* Sn$_{2}$GaAuBa (#107): HSE06 formation energy -0.57 eV/atom